Simulation summary

compound	symmetry	theory	percent change of axes for 1 percent of volume (a)	percent change of axes for 1 percent of volume (c)
hexagonal HfRuP	-	r2SCAN	0.33	0.34
Bi$_{3}$ScS$_{6}$	R$\bar{3}$	r2SCAN+rVV10	0.43	0.14
ilmenite CoTiO$_{3}$	-	r2SCAN+U	0.26	0.47
4Hb-TaS$_{2}$	P6$_{3}$/mmc	r2SCAN+rVV10	0.11	0.78